According to r2SCAN, CoPtGe (P21/m) has a principal EFG component Vzz at the Co site of 3.73 ×10²¹ V/m², a modulus of the cobalt nuclear quadrupole coupling e²Qq/h of 37.9 MHz, a highest Co NQR frequency of 8.04 MHz, a principal EFG component Vzz at the Ge site of -3.05 ×10²¹ V/m² and an asymmetry parameter of the electric field gradient at Ge of 0.44. According to r2SCAN, BiP2S7Tl (No. 14) has a VB1–VB2 splitting of 0.13 eV. At the PBEsol level, Cu2LaNi3 (No. 191) (+2.4% biaxial strain in the (0001) plane, other dimensions held) shows a density of states within about 0.2 eV of the Fermi energy of 0.602 states/eV per atom, a ΔE vs. the undeformed cell of 15.31 meV atom⁻¹ and a mean in-plane stress (negative in compression) of 6.806 GPa. At the r²SCAN+rVV10 level, (NH4)4P2O7 (C2/c) shows an occupation n_2p per N atom of 4.3, a VBM-referenced center of mass of the occupied N 2p partial DOS of -6.68 eV, an occupation n_1s per H atom of 0.5, a VBM-referenced center of mass of the occupied H 1s partial DOS of -6.97 eV, an occupation n_3p per P atom of 1.1 and a VBM-referenced center of mass of the occupied P 3p partial DOS of -4.62 eV. At the r²SCAN+U level, BaCoO5Te (No. 15) shows an energy above hull (E_hull) of 32 meV atom⁻¹, a D_calc of 5.79 g/cm^3 and a formation energy E_f calculated with spin–orbit coupling (SOC) of -1.827 eV atom⁻¹. According to r2SCAN, Ni4Cu3Zn2 (C2/m) has a shortest Cu–Cu bond length of 2.46 angstrom, a shortest Ni–Ni bond length of 2.47 angstrom, a minimum Ni–Cu interatomic distance of 2.48 angstrom and a minimum Ni–Zn interatomic distance of 2.49 angstrom. According to r²SCAN+U, AlNpO6Rh (No. 102) has a Np-site μ_spin magnitude (incl. SOC) of 1.01 μB. At the r²SCAN+D3(BJ) level, a freestanding sheet of ReS2Se2W (No. 8) (1 layer) shows an energy of cleavage of 0.47 J m⁻². At the HSE06 level, a Ti–Zr defect pair (Ti_Al–Zr_Al) in wurtzite aluminium nitride (No. 186) shows a pair binding energy for Ti_Al^+ + Zr_Al^+ -> (Ti_Al-Zr_Al)^2+ (positive if bound) of -0.51 eV, a pair binding energy for Ti_Al^0 + Zr_Al^+ -> (Ti_Al-Zr_Al)^+ (positive if bound) of 0.24 eV, a pair binding energy for Ti_Al^0 + Zr_Al^0 -> (Ti_Al-Zr_Al)^0 (positive if bound) of 0.75 eV, a pair binding energy for Ti_Al^- + Zr_Al^0 -> (Ti_Al-Zr_Al)^- (positive if bound) of 0.97 eV and a pair binding energy for Ti_Al^- + Zr_Al^- -> (Ti_Al-Zr_Al)^2- (positive if bound) of 0.71 eV. According to r²SCAN+rVV10, Br7Na5Sr (No. 63) has an energy above hull (E_hull) of 9 meV atom⁻¹, a cohesive energy Ec of 3.32 eV atom⁻¹ and a D_calc of 3.59 g/cm^3. At the r2SCAN level, Li16Ta2ON8 (R-3) shows a principal EFG component Vzz at the Ta site of 2.56 ×10²¹ V/m², an asymmetry parameter of the electric field gradient at Ta of 0.00, a modulus of the tantalum nuclear quadrupole coupling e²Qq/h of 197 MHz, a highest Ta NQR frequency of 42.1 MHz, a principal EFG component Vzz at the O site of -0.83 ×10²¹ V/m² and an asymmetry parameter of the electric field gradient at O of 0.00. According to r²SCAN+rVV10, Bi2S4Sn (No. 62) has a 11 component of the elastic stiffness tensor in Voigt notation of 50.8 GPa, a 12 component of the elastic stiffness tensor in Voigt notation of 26.1 GPa, a 13 component of the elastic stiffness tensor in Voigt notation of 9.3 GPa, a 22 component of the elastic stiffness tensor in Voigt notation of 91.6 GPa, a 23 component of the elastic stiffness tensor in Voigt notation of 37.4 GPa and a 33 component of the elastic stiffness tensor in Voigt notation of 70.1 GPa.